Calculated properties

1. SnSr2 in Fm-3m, #225: PET-OMat-S (machine-learned potential) conventional cell volume 517.7 Å³, number of formula units Z 4
2. C26H20B2Cl2N4O4 in P-1, #2: r²SCAN+rVV10 conventional cell volume 586.4 Å³, number of atoms in the cell 58
3. Ag2ZrHf in P4mm, #99: rev-vdW-DF2 conventional cell volume 79.03 Å³, number of formula units Z 1
4. NbHf3CN2 in Imm2, #44: r²SCAN conventional cell volume 184.8 Å³, number of formula units Z 2, volume per atom 13.20 Å³
5. ZnBeAt4 in C2, #5: PET-MAD-S 1.6+D3(BJ) (machine-learned potential) conventional cell volume (12 atoms) 454.4 Å³, volume per atom 37.86 Å³
6. AlInN2 in P4/mmm: PET-OMat-S (machine-learned potential) conventional cell volume 44.09 Å³, number of formula units Z 1
7. SnHgCuAuS4 in I-4, #82: MACE-MPA-0 (machine-learned potential) conventional cell volume (16 atoms) 372.9 Å³
8. ZnCdTe2 in Cm, #8: r²SCAN+rVV10 conventional cell volume 500.2 Å³, number of atoms in the cell 16